Formula, Space group, Method, Result
Ag2BaGeS4, #121, r2SCAN meta-GGA, unit cell volume (Z = 2) 379.2 Å³
GaSi3C3N, #6, HSE06 hybrid DFT, unit cell volume (8 atoms) 83.83 Å³; volume per atom 10.48 Å³
W2NiCoP4, #164, DFT (PBEsol), unit cell volume (Z = 1) 104.2 Å³
Zn4Mg7Ca3, #12, r2SCAN meta-GGA, unit cell volume 653.0 Å³; number of atoms in the cell 28
Re3Nb3Rb2Te6, #174, r2SCAN meta-GGA, unit cell volume 407.1 Å³; number of atoms in the cell 14; volume per atom 29.08 Å³
GaDy4SbS9, #41, B3LYP, unit cell volume (120 atoms) 2790 Å³; volume per atom 23.25 Å³
SnWTe2Se2, #2, DFT (PBEsol), unit cell volume 335.8 Å³; number of atoms in the cell 12
Rh3CaSiGe, #187, DFT-LDA, unit cell volume 96.33 Å³; number of formula units Z 1